First-principles data

Within r2SCAN, IrFe7Nb8Sb8 (space group F-43m) is found to have a unit cell volume (96 atoms) of 1696 Å³.

Within PBEsol, CuAgTi2 (space group P4mm) is found to have a unit cell volume (4 atoms) of 60.45 Å³.

GaAl2Tl3Se5Te (space group Cm) was studied in PBE+D3(BJ), where its unit cell volume equals 681.1 Å³ and its number of atoms in the cell equals 24.

AlIn2P2Sb (space group Imm2) was studied in PBEsol, where its unit cell volume (Z = 2) equals 317.5 Å³.

Within LDA, AlB7N8 (space group Imm2) is found to have a unit cell volume (32 atoms) of 294.9 Å³.

Zn2Mg2S3Te (space group P3m1) was studied in PBE, where its unit cell volume equals 191.5 Å³, its number of atoms in the cell equals 8 and its volume per atom equals 23.93 Å³.

GaTiMoC (space group P-3m1) was studied in PBEsol, where its unit cell volume (8 atoms) equals 105.0 Å³.

Within PET-OMat-S (machine-learned potential), MnCa2O3 (space group Immm) is found to have a unit cell volume of 158.4 Å³, a number of formula units Z of 2 and a volume per atom of 13.20 Å³.

Sn3S2O24Se4 (space group P-1) was studied in r²SCAN+rVV10, where its unit cell volume (Z = 1) equals 442.2 Å³.

L12 TiAl3 (space group Pm-3m) was studied in PET-OMat-S (machine-learned potential), where its unit cell volume (Z = 1) equals 63.00 Å³ and its volume per atom equals 15.75 Å³.

Within r²SCAN+rVV10, Y2SrSe4 (space group Pnma) is found to have a unit cell volume (28 atoms) of 771.7 Å³.

Within r2SCAN, MgAcSi (space group P4/nmm) is found to have a unit cell volume of 158.7 Å³, a number of atoms in the cell of 6 and a volume per atom of 26.45 Å³.